Simulation summary

Formula	Symmetry	Method	Result
Ni3In2Sb2	#12	DFT (PBEsol)	unit cell volume 247.2 Å³; number of formula units Z 2
niobium carbide (NbC)	#189	PET-OMAD-S (machine-learned potential)	unit cell volume 71.83 Å³; number of atoms in the cell 6; volume per atom 11.97 Å³